Q: What does optPBE-vdW give for TaTiNb5V5 (P2/m, no. 10)?
A: The unit cell volume is 194.9 Å³, the number of atoms in the cell is 12 and the volume per atom is 16.24 Å³.

Task: estimate the DFT-PBEsol result for SnSi2Ge3 (P3m1, no. 156).
Answer: unit cell volume 141.9 Å³, number of formula units Z 1 and volume per atom 23.66 Å³

Q: What does r2SCAN+rVV10 give for La2PbHfO6 (R-3)?
A: The unit cell volume (hexagonal axes, 30 atoms) is 478.0 Å³.

Task: estimate the DFT-PBEsol result for ErCoAuB2 (I-4m2, no. 119).
Answer: unit cell volume 121.7 Å³ and number of formula units Z 2

Q: What does DFT-r2SCAN give for Sr2CN2Cl2 (C2/m)?
A: The unit cell volume (Z = 2) is 297.4 Å³ and the volume per atom is 21.24 Å³.

Task: estimate the r2SCAN+U+rVV10 result for FeSb3O6 (R3c, no. 161).
Answer: unit cell volume (hexagonal axes, 60 atoms) 1114 Å³

Q: What does PET-OMat-S+D3(BJ) (machine-learned potential) give for ZnGeN2 (R3m, no. 160)?
A: The unit cell volume (hexagonal axes) is 139.8 Å³, the number of formula units Z is 3 and the volume per atom is 11.65 Å³.

Q: What does r2SCAN+rVV10 give for Ta2Te (P4/nmm, no. 129)?
A: The unit cell volume (6 atoms) is 129.2 Å³.

Q: What does MACE-MPA-0 (machine-learned potential) give for Hf2W (Fmmm, no. 69)?
A: The unit cell volume is 237.1 Å³, the number of atoms in the cell is 12 and the volume per atom is 19.76 Å³.

Task: estimate the LAK result for IrCuAl2 (P4/mmm, no. 123).
Answer: unit cell volume 53.64 Å³ and number of formula units Z 1

Q: What does PET-OMat-S (machine-learned potential) give for Sc2In3Ga2N7 (I4mm, no. 107)?
A: The unit cell volume (28 atoms) is 331.2 Å³.

Task: estimate the r2SCAN+U result for VSbO4 (Cmcm).
Answer: unit cell volume (Z = 4) 364.3 Å³ and volume per atom 15.18 Å³

Q: What does DFT-r2SCAN give for CoRh6Zn (C2/m, no. 12)?
A: The unit cell volume (Z = 2) is 214.4 Å³ and the volume per atom is 13.40 Å³.

Q: What does PET-OMat-S (machine-learned potential) give for TiMoN2 (P-3m1, no. 164)?
A: The unit cell volume is 39.67 Å³, the number of formula units Z is 1 and the volume per atom is 9.918 Å³.

Task: estimate the DFT-PBE result for Ta3PtB4 (P-6m2).
Answer: unit cell volume (8 atoms) 90.16 Å³

Task: estimate the DFT-PBE result for diamond-cubic Ge.
Answer: unit cell volume 191.1 Å³ and number of atoms in the cell 8

Q: What does DFT-r2SCAN give for SrNi6P2 (Cmmm)?
A: The unit cell volume (Z = 2) is 252.7 Å³.

Task: estimate the PET-OMat-S (machine-learned potential) result for NbSi7C8 (P3m1, no. 156).
Answer: unit cell volume (Z = 1) 175.6 Å³

Task: estimate the SevenNet-l3i5+D3(BJ) (machine-learned potential) result for CsNaH2O2 (Pm, no. 6).
Answer: unit cell volume 108.0 Å³, number of formula units Z 1 and volume per atom 18.00 Å³

Q: What does rev-vdW-DF2 give for Bi4Sb2SeTe8 (Cm, no. 8)?
A: The unit cell volume (30 atoms) is 1012 Å³.

Task: estimate the DFT-PBEsol result for Ag2B2S3Se (C2).
Answer: unit cell volume (16 atoms) 260.9 Å³

Q: What does DFT-r2SCAN give for Ta3In (P4/mmm, no. 123)?
A: The unit cell volume (4 atoms) is 74.80 Å³.

Task: estimate the rev-vdW-DF2 result for ordered FeSe0.5Te0.5 (P4mm, no. 99).
Answer: unit cell volume (4 atoms) 77.51 Å³

Task: estimate the DFT-HSE06 result for Ba3Sr (Pm-3m, no. 221).
Answer: unit cell volume 264.4 Å³, number of formula units Z 1 and volume per atom 66.10 Å³